We ran PBE+D3(BJ) on rhombohedral WO2 (space group R3m) and found that its unit cell volume (hexagonal axes) is 104.1 Å³, its number of atoms in the cell is 9 and its volume per atom is 11.57 Å³.